First-principles data

At the r2SCAN+rVV10 and r2SCAN level, BiSb3Te6 [R3m] shows a conduction-band Fröhlich electron–phonon coupling constant of 0.232, an electron polaron stabilization energy of 3.5 meV, an effective mass of the electron polaron of 0.13 mₑ, a hole–LO-phonon Fröhlich coupling α_h of 0.220, an E_b (hole polaron) of 3.3 meV and an effective mass of the hole polaron of 0.12 mₑ. According to r2SCAN+rVV10 and r2SCAN, I-copper tungsten sulfide has a conduction-band Fröhlich electron–phonon coupling constant of 0.167, an electron polaron stabilization energy of 8.3 meV, an effective mass of the electron polaron of 1.3 mₑ, a hole–LO-phonon Fröhlich coupling α_h of 0.147, an E_b (hole polaron) of 7.3 meV and an effective mass of the hole polaron of 1.1 mₑ. At the r2SCAN+rVV10 and r2SCAN level, NaCl-type barium selenide shows a conduction-band Fröhlich electron–phonon coupling constant of 2.09, an electron polaron stabilization energy of 47 meV, an effective mass of the electron polaron of 0.65 mₑ, a hole–LO-phonon Fröhlich coupling α_h of 2.78, an E_b (hole polaron) of 63 meV and an effective mass of the hole polaron of 1.5 mₑ. According to r²SCAN, KBe2(BO3)F2 [R32] has a conduction-band Fröhlich electron–phonon coupling constant of 3.59, an electron polaron stabilization energy of 219 meV, an effective mass of the electron polaron of 1.3 mₑ, a hole–LO-phonon Fröhlich coupling α_h of 10.1 and a mean longitudinal optical phonon energy of 58 meV. According to r2SCAN+rVV10 and r2SCAN, C4H10CaN2O5 [P-1] has a conduction-band Fröhlich electron–phonon coupling constant of 6.97, a hole–LO-phonon Fröhlich coupling α_h of 6.49 and a mean longitudinal optical phonon energy of 51 meV. At the r2SCAN+rVV10 and r2SCAN level, PdGeO4 [C2/m] shows a conduction-band Fröhlich electron–phonon coupling constant of 1.18, an electron polaron stabilization energy of 82 meV, an effective mass of the electron polaron of 1.5 mₑ, a hole–LO-phonon Fröhlich coupling α_h of 1.54, an E_b (hole polaron) of 110 meV and an effective mass of the hole polaron of 3.0 mₑ. According to r2SCAN+rVV10 and r2SCAN, La4N2Se3 [C2/m] has a conduction-band Fröhlich electron–phonon coupling constant of 1.92, an electron polaron stabilization energy of 65 meV, an effective mass of the electron polaron of 1.0 mₑ and a mean longitudinal optical phonon energy of 34 meV. According to r²SCAN, K2Ge(IO3)6 [R-3] has a conduction-band Fröhlich electron–phonon coupling constant of 3.59, an electron polaron stabilization energy of 168 meV, an effective mass of the electron polaron of 2.7 mₑ, a hole–LO-phonon Fröhlich coupling α_h of 12.0 and a mean longitudinal optical phonon energy of 45 meV. According to r²SCAN, CaMg2WN4 [Pmn2_1] has a conduction-band Fröhlich electron–phonon coupling constant of 1.72, an electron polaron stabilization energy of 131 meV, an effective mass of the electron polaron of 1.7 mₑ, a hole–LO-phonon Fröhlich coupling α_h of 2.94, an E_b (hole polaron) of 226 meV and a mean longitudinal optical phonon energy of 74 meV. At the r2SCAN+rVV10 and r2SCAN level, Ag2CdSiSe3S [Cm] shows a conduction-band Fröhlich electron–phonon coupling constant of 0.432, an electron polaron stabilization energy of 10 meV, an effective mass of the electron polaron of 0.16 mₑ, a hole–LO-phonon Fröhlich coupling α_h of 1.11, an E_b (hole polaron) of 27 meV and an effective mass of the hole polaron of 1.1 mₑ. At the r2SCAN+rVV10 and r2SCAN level, ordered SrTe0.25S0.75 [R-3m] shows a conduction-band Fröhlich electron–phonon coupling constant of 1.64, an electron polaron stabilization energy of 53 meV, an effective mass of the electron polaron of 0.57 mₑ, a hole–LO-phonon Fröhlich coupling α_h of 2.71, an E_b (hole polaron) of 90 meV and a mean longitudinal optical phonon energy of 32 meV. According to r²SCAN, Ag2SiF6 (silver hexafluorosilicate) [C2/m] has a conduction-band Fröhlich electron–phonon coupling constant of 4.06, an electron polaron stabilization energy of 155 meV, an effective mass of the electron polaron of 1.4 mₑ, a hole–LO-phonon Fröhlich coupling α_h of 14.5 and a mean longitudinal optical phonon energy of 36 meV. According to r²SCAN, α-zinc molybdate has a conduction-band Fröhlich electron–phonon coupling constant of 5.74 and a mean longitudinal optical phonon energy of 53 meV. According to r²SCAN, LiSrGaN2 [C2/m] has a conduction-band Fröhlich electron–phonon coupling constant of 1.13, an electron polaron stabilization energy of 60 meV, an effective mass of the electron polaron of 0.32 mₑ and a mean longitudinal optical phonon energy of 52 meV. At the r²SCAN level, Na3RhH6 [Pnma] shows a conduction-band Fröhlich electron–phonon coupling constant of 2.92, an electron polaron stabilization energy of 135 meV, an effective mass of the electron polaron of 1.2 mₑ and a mean longitudinal optical phonon energy of 44 meV. According to r²SCAN, CuMg14AlO16 [Pmmm] has a conduction-band Fröhlich electron–phonon coupling constant of 2.44, an electron polaron stabilization energy of 162 meV, an effective mass of the electron polaron of 0.62 mₑ, a hole–LO-phonon Fröhlich coupling α_h of 10.7 and a mean longitudinal optical phonon energy of 64 meV.